1. Li8SnO6 (space group R-3): r2SCAN pressure coefficient dω/dp of the highest optical phonon 8.6 cm-1/GPa, −∂ln ν/∂ln V for the topmost phonon mode 1.36, lowest Grüneisen parameter among modes from 50 cm-1 upward 0.36, elastic bulk modulus 103 GPa
2. La7Pd3 (space group P63mc): r2SCAN pressure coefficient dω/dp of the highest optical phonon 2.9 cm-1/GPa, −∂ln ν/∂ln V for the topmost phonon mode 1.00, lowest Grüneisen parameter among modes from 50 cm-1 upward -0.3, elastic bulk modulus 43 GPa
3. ZrPtSi (space group Pnma): r2SCAN pressure coefficient dω/dp of the highest optical phonon 3.6 cm-1/GPa, −∂ln ν/∂ln V for the topmost phonon mode 1.87, lowest Grüneisen parameter among modes from 50 cm-1 upward 1.47, elastic bulk modulus 196 GPa
4. CdTe (cadmium telluride) (space group P6_422): r2SCAN+rVV10 pressure coefficient dω/dp of the highest optical phonon 6.9 cm-1/GPa, −∂ln ν/∂ln V for the topmost phonon mode 2.00, lowest Grüneisen parameter among modes from 50 cm-1 upward 1.4, elastic bulk modulus 48 GPa; vs experimental value: CdTe (4-coordinated): bulk modulus = 42 GPa